Computed values

Within r2SCAN+rVV10, Cs6SrI8 [R-3] is found to have a mean Bader basin volume (Cs) of 40.1 Å³, a mean Bader basin volume (Sr) of 20.5 Å³ and a mean Bader basin volume (I) of 57.9 Å³.

Lu6WO12 [R-3] was studied in r²SCAN, where its field gradient Vzz (Lu) equals -30.0 ×10²¹ V/m², its field gradient's asymmetry (Lu) equals 0.36, its quadrupole coupling size (Lu) equals 2531 MHz, its highest NQR line (Lu) equals 535 MHz, its field gradient Vzz (W) equals 15.0 ×10²¹ V/m² and its field gradient's asymmetry (W) equals 0.00.

Within HSEsol, a (100) slab of Mg2CuInS4 [I-42m] (film thickness 14.0 Å) is found to have a surface ionization energy of 5.80 eV.

La3Pd5Al6 [Pmmn] was studied in r²SCAN, where its nearest neighbours (Pd–Al) equals 2.58 Å and its nearest neighbours (La–Pd) equals 3.03 Å.

Zn3Ni4Sb2O12 [C2/c] was studied in r2SCAN+U, where its electrons per atom (filled shells, Sb 5p) equals 1.1, its band centre from the valence band top (filled shells, Sb 5p) equals -6.41 eV, its electrons per atom (filled shells, O 2p) equals 5.2 and its band centre from the valence band top (filled shells, O 2p) equals -4.10 eV.

Within r²SCAN, GaSiP [R3m] is found to have a density of 3.53 g/cm³, an energy above competing phases of 28 meV/atom and a cohesive energy of 3.95 eV/atom.

ScMgAu4 [C2/m] was studied in r²SCAN, where its interband ε2 (3 eV) equals 10 and its interband ε2 (5 eV) equals 8.6.

H-type La2Si2O7 was studied in r2SCAN shifted to the HSE06 gap, where its refractive index at long wavelengths equals 1.79, its electronic permittivity equals 3.21, its refractive index at 589 nm equals 1.81, its birefringence at long wavelengths equals 0.030, its birefringence at 589 nm equals 0.031 and its Abbe number equals 60. As measured, La2Si2O7 (phase not stated) has a refractive index of 1.762 (at 589 nm, greatest principal value).